Calculated properties

With r2SCAN+rVV10, we obtain for rhombohedral Mg1 Sn4 Te5 (R-3m) (at 300 K) (remark: These force constants put the top of the spectrum at 202 cm⁻¹, where frozen waves give 222, so the fit is doubtful) a median phonon mean free path for heat conduction of 4.1 nm, a median vg of heat-carrying phonons of 1.4 km s⁻¹ and a thermal-conductivity-weighted median phonon lifetime of 3.1 ps.